First-principles data

Task: estimate the LAK result for RhSb3Se8 (No. 166).
Answer: density of states within about 0.4 eV of the Fermi level 0.365 states/eV per atom

Q: What does MGGAC give for Nb4BSi (P4/mcc)?
A: The density of states within about 0.4 eV of the Fermi level is 0.451 states/eV per atom.